According to r2SCAN, tetragonal Ca2ScPt7Ge3 [I-4m2] has a distance to the convex hull of 0.0 meV per atom, a cohesive energy Ec of 5.56 eV atom⁻¹, a D(EF) of 0.29 per eV per atom, a Sommerfeld parameter γ from the bare DOS at EF of 9.0 mJ/(mol K²), a mass per unit volume of 11.97 g cm⁻³ and a SOC-corrected formation energy of -0.946 eV atom⁻¹.
According to r2SCAN, monoclinic Y3Au4Al2 [C2/m] has a distance to the convex hull of 10 meV per atom, a cohesive energy Ec of 4.58 eV atom⁻¹, a D(EF) of 0.46 per eV per atom, a Sommerfeld parameter γ from the bare DOS at EF of 9.72 mJ/(mol K²), a mass per unit volume of 9.67 g cm⁻³ and a SOC-corrected formation energy of -0.924 eV atom⁻¹.
According to r2SCAN, cubic CaLaAuZn [F-43m] has a distance to the convex hull of 31 meV per atom, a cohesive energy Ec of 3.31 eV atom⁻¹, a D(EF) of 0.64 per eV per atom, a Sommerfeld parameter γ from the bare DOS at EF of 6.00 mJ/(mol K²), a mass per unit volume of 7.26 g cm⁻³ and a SOC-corrected formation energy of -0.597 eV atom⁻¹.
According to r2SCAN, VFe2Ni5 [Fmm2] has a distance to the convex hull of 88 meV per atom, a cohesive energy Ec of 4.73 eV atom⁻¹, a D(EF) of 0.76 per eV per atom, a Sommerfeld parameter γ from the bare DOS at EF of 14.32 mJ/(mol K²) and a mass per unit volume of 8.48 g cm⁻³.